Crystal, Space group, System, Theory, Remark, Result
triclinic C6H6AgClN4O4, P-1, holes, HSE06 + SOC, -, maximum power factor per unit relaxation time (PF/τ) at 300 K 12 ×10¹⁰ W/(m K² s); maximum power factor per unit relaxation time (PF/τ) at 600 K 17 ×10¹⁰ W/(m K² s); maximum power factor per unit relaxation time (PF/τ) at 900 K 17 ×10¹⁰ W/(m K² s)
alpha-AuSe, C2/m, electrons, HSE06 + SOC, -, maximum power factor per unit relaxation time (PF/τ) at 300 K 5.3 ×10¹⁰ W/(m K² s); maximum power factor per unit relaxation time (PF/τ) at 600 K 16 ×10¹⁰ W/(m K² s); maximum power factor per unit relaxation time (PF/τ) at 900 K 28 ×10¹⁰ W/(m K² s)
tetragonal CaGaAlSe4 (calcium gallium aluminum selenide), P4/nbm, holes, r2SCAN + SOC, -, maximum power factor per unit relaxation time (PF/τ) at 300 K 15 ×10¹⁰ W/(m K² s); maximum power factor per unit relaxation time (PF/τ) at 600 K 31 ×10¹⁰ W/(m K² s); maximum power factor per unit relaxation time (PF/τ) at 900 K 43 ×10¹⁰ W/(m K² s)
AgAlP2Se6, C2, holes, r2SCAN + SOC, -, (S²σ/τ)_max at T = 300 K subject to abs(S) ≥ 100 μV/K 5.9 ×10¹⁰ W/(m K² s)
monoclinic Cu2In2Te3S, C2, holes, r2SCAN + SOC, "The undoped crystal's own electrons and holes change the coefficient by 10 μV/K or more up to 10¹⁸ per cm³ at 600 K and up to 10¹⁹ at 900 K, and the second set's often at heavier doping and lower temperature too. Those values, of which some even have their sign reversed, hang on the gap, and on giving electrons and holes the same relaxation time. r2SCAN usually makes a gap too narrow. HSE06 gives these bands a gap of 0.85 eV", maximum power factor per unit relaxation time (PF/τ) at 300 K 6.8 ×10¹⁰ W/(m K² s); maximum power factor per unit relaxation time (PF/τ) at 600 K 25 ×10¹⁰ W/(m K² s); maximum power factor per unit relaxation time (PF/τ) at 900 K 46 ×10¹⁰ W/(m K² s)
triclinic CaZrGeO5, P-1, electrons, HSE06 + SOC, -, maximum power factor per unit relaxation time (PF/τ) at 300 K 3.0 ×10¹⁰ W/(m K² s); maximum power factor per unit relaxation time (PF/τ) at 600 K 7.9 ×10¹⁰ W/(m K² s); maximum power factor per unit relaxation time (PF/τ) at 900 K 14 ×10¹⁰ W/(m K² s)
hexagonal Y2O2S, -, holes, r2SCAN + SOC, -, maximum power factor per unit relaxation time (PF/τ) at 300 K 13 ×10¹⁰ W/(m K² s); maximum power factor per unit relaxation time (PF/τ) at 600 K 30 ×10¹⁰ W/(m K² s); maximum power factor per unit relaxation time (PF/τ) at 900 K 44 ×10¹⁰ W/(m K² s)
2H-CuScO2, P63/mmc, electrons, r2SCAN + SOC, -, maximum power factor per unit relaxation time (PF/τ) at 600 K 51 ×10¹⁰ W/(m K² s); maximum power factor per unit relaxation time (PF/τ) at 900 K 80 ×10¹⁰ W/(m K² s)
orthorhombic Ce(AsO4)F, Pnma, holes, r2SCAN + SOC, -, maximum power factor per unit relaxation time (PF/τ) at 300 K 6.2 ×10¹⁰ W/(m K² s); maximum power factor per unit relaxation time (PF/τ) at 600 K 10 ×10¹⁰ W/(m K² s)
hexagonal Ba3(BO3)P, P63/mmc, electrons, HSE06 + SOC, -, maximum power factor per unit relaxation time (PF/τ) at 300 K 8.9 ×10¹⁰ W/(m K² s); maximum power factor per unit relaxation time (PF/τ) at 600 K 25 ×10¹⁰ W/(m K² s)
hexagonal CaCuP (calcium copper phosphide), P63/mmc, electrons, HSE06 + SOC, -, maximum power factor per unit relaxation time (PF/τ) at 300 K 25 ×10¹⁰ W/(m K² s); maximum power factor per unit relaxation time (PF/τ) at 600 K 67 ×10¹⁰ W/(m K² s); maximum power factor per unit relaxation time (PF/τ) at 900 K 110 ×10¹⁰ W/(m K² s)
monoclinic Cu2InGaTe2Se2, C2, holes, r2SCAN + SOC, "The undoped crystal's own electrons and holes change the coefficient by 10 μV/K or more up to 10¹⁹ per cm³ at 600 K and up to 10¹⁹ at 900 K, and the second set's often at heavier doping and lower temperature too. Those values, of which some even have their sign reversed, hang on the gap, and on giving electrons and holes the same relaxation time. r2SCAN usually makes a gap too narrow. HSE06 gives these bands a gap of 0.84 eV", (S²σ/τ)_max at T = 300 K subject to abs(S) ≥ 100 μV/K 5.8 ×10¹⁰ W/(m K² s); (S²σ/τ)_max at T = 600 K subject to abs(S) ≥ 100 μV/K 27 ×10¹⁰ W/(m K² s)
monoclinic C11H8Cl2N2OZn, C2/c, electrons, HSE06 + SOC, "The electrons are so heavy that they may hop rather than move in bands, which the calculation assumes", maximum power factor per unit relaxation time (PF/τ) at 300 K 3.7 ×10¹⁰ W/(m K² s); maximum power factor per unit relaxation time (PF/τ) at 600 K 3.8 ×10¹⁰ W/(m K² s); maximum power factor per unit relaxation time (PF/τ) at 900 K 3.3 ×10¹⁰ W/(m K² s)
beta-GeSe2, P21/c, holes, r2SCAN + SOC, -, maximum power factor per unit relaxation time (PF/τ) at 300 K 6.5 ×10¹⁰ W/(m K² s); maximum power factor per unit relaxation time (PF/τ) at 600 K 8.3 ×10¹⁰ W/(m K² s); maximum power factor per unit relaxation time (PF/τ) at 900 K 7.9 ×10¹⁰ W/(m K² s)
CuAu-I ordered In0.5Ga0.5As, P-4m2, holes, HSE06 + SOC, -, (S²σ/τ)_max at T = 300 K subject to abs(S) ≥ 100 μV/K 5.6 ×10¹⁰ W/(m K² s); (S²σ/τ)_max at T = 600 K subject to abs(S) ≥ 100 μV/K 22 ×10¹⁰ W/(m K² s)
tetragonal Bi2Cu2O2TeS, P4mm, holes, r2SCAN + SOC, "The undoped crystal's own electrons and holes change the coefficient by 10 μV/K or more up to 10²⁰ per cm³ at 300 K, up to 10²⁰ at 600 K and up to 10²¹ at 900 K, and the second set's often at heavier doping and lower temperature too. Those values hang on the gap, and on giving electrons and holes the same relaxation time. r2SCAN usually makes a gap too narrow. HSE06 gives these bands a gap of 0.27 eV", maximum power factor per unit relaxation time (PF/τ) at 300 K 35 ×10¹⁰ W/(m K² s); maximum power factor per unit relaxation time (PF/τ) at 600 K 53 ×10¹⁰ W/(m K² s); maximum power factor per unit relaxation time (PF/τ) at 900 K 54 ×10¹⁰ W/(m K² s)
orthorhombic CuAsS2, Pnma, electrons, r2SCAN + SOC, "The undoped crystal's own electrons and holes change the coefficient by 10 μV/K or more up to 10¹⁹ per cm³ at 600 K and up to 10²⁰ at 900 K, and the second set's often at heavier doping and lower temperature too. Those values hang on the gap, and on giving electrons and holes the same relaxation time. r2SCAN usually makes a gap too narrow", maximum power factor per unit relaxation time (PF/τ) at 300 K 27 ×10¹⁰ W/(m K² s); maximum power factor per unit relaxation time (PF/τ) at 600 K 44 ×10¹⁰ W/(m K² s); maximum power factor per unit relaxation time (PF/τ) at 900 K 55 ×10¹⁰ W/(m K² s)
triclinic NbS3, -, holes, r2SCAN + SOC, "The undoped crystal's own electrons and holes change the coefficient by 10 μV/K or more up to 10¹⁹ per cm³ at 600 K and up to 10²⁰ at 900 K, and the second set's often at heavier doping and lower temperature too. Those values, of which some even have their sign reversed, hang on the gap, and on giving electrons and holes the same relaxation time. r2SCAN usually makes a gap too narrow. HSE06 gives these bands a gap of 1.09 eV", maximum power factor per unit relaxation time (PF/τ) at 300 K 14 ×10¹⁰ W/(m K² s); maximum power factor per unit relaxation time (PF/τ) at 600 K 21 ×10¹⁰ W/(m K² s); maximum power factor per unit relaxation time (PF/τ) at 900 K 23 ×10¹⁰ W/(m K² s)
orthorhombic Ca3Rh8B6 (calcium rhodium boride), Fmmm, holes, r2SCAN + SOC, "The undoped crystal's own electrons and holes change the coefficient by 10 μV/K or more up to 10²¹ per cm³ at 300 K, up to 10²¹ at 600 K and up to 10²¹ at 900 K, and the second set's often at heavier doping and lower temperature too. Those values, of which some even have their sign reversed, hang on the overlap, and on giving electrons and holes the same relaxation time. r2SCAN can close a real gap", maximum power factor per unit relaxation time (PF/τ) at 300 K 1.3e-05 ×10¹⁰ W/(m K² s)
monoclinic CaAu2(SO4)4, C2/m, electrons, r2SCAN + SOC, "The electrons are so heavy that they may hop rather than move in bands, which the calculation assumes", maximum power factor per unit relaxation time (PF/τ) at 300 K 3.1 ×10¹⁰ W/(m K² s); maximum power factor per unit relaxation time (PF/τ) at 600 K 3.4 ×10¹⁰ W/(m K² s); maximum power factor per unit relaxation time (PF/τ) at 900 K 3.6 ×10¹⁰ W/(m K² s)
Au2AsP2, C2/m, electrons, r2SCAN + SOC, "The undoped crystal's own electrons and holes change the coefficient by 10 μV/K or more up to 10¹⁹ per cm³ at 300 K, up to 10²⁰ at 600 K and up to 10²⁰ at 900 K, and the second set's often at heavier doping and lower temperature too. Those values hang on the overlap, and on giving electrons and holes the same relaxation time. r2SCAN can close a real gap. HSE06 gives these bands no gap", maximum power factor per unit relaxation time (PF/τ) at 300 K 7.3 ×10¹⁰ W/(m K² s); maximum power factor per unit relaxation time (PF/τ) at 600 K 24 ×10¹⁰ W/(m K² s); maximum power factor per unit relaxation time (PF/τ) at 900 K 42 ×10¹⁰ W/(m K² s)
monoclinic CuAuSe4 (copper gold selenide), P21/m, electrons, r2SCAN + SOC, "The undoped crystal's own electrons and holes change the coefficient by 10 μV/K or more up to 10¹⁸ per cm³ at 300 K, up to 10¹⁹ at 600 K and up to 10²⁰ at 900 K, and the second set's often at heavier doping and lower temperature too. Those values hang on the gap, and on giving electrons and holes the same relaxation time. r2SCAN usually makes a gap too narrow. HSE06 gives these bands a gap of 0.52 eV", (S²σ/τ)_max at T = 600 K subject to abs(S) ≥ 100 μV/K 11 ×10¹⁰ W/(m K² s); (S²σ/τ)_max at T = 900 K subject to abs(S) ≥ 100 μV/K 24 ×10¹⁰ W/(m K² s)
ZrO2, P42/nmc, holes, r2SCAN + SOC, -, maximum power factor per unit relaxation time (PF/τ) at 300 K 49 ×10¹⁰ W/(m K² s); maximum power factor per unit relaxation time (PF/τ) at 600 K 89 ×10¹⁰ W/(m K² s); maximum power factor per unit relaxation time (PF/τ) at 900 K 110 ×10¹⁰ W/(m K² s)
cubic HfS2 (hafnium sulfide), Fd-3m, holes, HSE06 + SOC, -, (S²σ/τ)_max at T = 300 K subject to abs(S) ≥ 100 μV/K 7.4 ×10¹⁰ W/(m K² s)
monoclinic BaInTaO5 (barium indium tantalum oxide), C2/c, holes, HSE06 + SOC, -, maximum power factor per unit relaxation time (PF/τ) at 300 K 11 ×10¹⁰ W/(m K² s); maximum power factor per unit relaxation time (PF/τ) at 600 K 17 ×10¹⁰ W/(m K² s); maximum power factor per unit relaxation time (PF/τ) at 900 K 19 ×10¹⁰ W/(m K² s)
skutterudite IrAs3, -, holes, HSE06 + SOC, -, maximum power factor per unit relaxation time (PF/τ) at 300 K 1.2 ×10¹⁰ W/(m K² s); maximum power factor per unit relaxation time (PF/τ) at 600 K 3.3 ×10¹⁰ W/(m K² s); maximum power factor per unit relaxation time (PF/τ) at 900 K 6.1 ×10¹⁰ W/(m K² s)
CoSbP, P21/c, electrons, HSE06 + SOC, -, maximum power factor per unit relaxation time (PF/τ) at 300 K 22 ×10¹⁰ W/(m K² s); maximum power factor per unit relaxation time (PF/τ) at 600 K 57 ×10¹⁰ W/(m K² s); maximum power factor per unit relaxation time (PF/τ) at 900 K 89 ×10¹⁰ W/(m K² s)
monoclinic Sr2(CN2)Cl2, C2/m, holes, HSE06 + SOC, -, maximum power factor per unit relaxation time (PF/τ) at 300 K 21 ×10¹⁰ W/(m K² s); maximum power factor per unit relaxation time (PF/τ) at 600 K 31 ×10¹⁰ W/(m K² s); maximum power factor per unit relaxation time (PF/τ) at 900 K 31 ×10¹⁰ W/(m K² s)
tetragonal AgAlGeSe4, I-4, electrons, r2SCAN + SOC, -, maximum power factor per unit relaxation time (PF/τ) at 300 K 7.2 ×10¹⁰ W/(m K² s); maximum power factor per unit relaxation time (PF/τ) at 600 K 21 ×10¹⁰ W/(m K² s); maximum power factor per unit relaxation time (PF/τ) at 900 K 32 ×10¹⁰ W/(m K² s)
orthorhombic CoSb2 (cobalt antimonide), Pnnm, holes, HSE06 + SOC, -, maximum power factor per unit relaxation time (PF/τ) at 300 K 0.040 ×10¹⁰ W/(m K² s); maximum power factor per unit relaxation time (PF/τ) at 600 K 0.071 ×10¹⁰ W/(m K² s); maximum power factor per unit relaxation time (PF/τ) at 900 K 0.023 ×10¹⁰ W/(m K² s)
orthorhombic TlAgSe (thallium silver selenide), Pnma, electrons, r2SCAN + SOC, "The undoped crystal's own electrons and holes change the coefficient by 10 μV/K or more up to 10¹⁹ per cm³ at 900 K, and the second set's often at heavier doping and lower temperature too. Those values hang on the gap, and on giving electrons and holes the same relaxation time. r2SCAN usually makes a gap too narrow. HSE06 gives these bands a gap of 0.99 eV", (S²σ/τ)_max at T = 300 K subject to abs(S) ≥ 100 μV/K 9.3 ×10¹⁰ W/(m K² s); (S²σ/τ)_max at T = 600 K subject to abs(S) ≥ 100 μV/K 34 ×10¹⁰ W/(m K² s)
Ba2Bi2O5, P21/c, holes, r2SCAN + SOC, -, (S²σ/τ)_max at T = 300 K subject to abs(S) ≥ 100 μV/K 9.1 ×10¹⁰ W/(m K² s)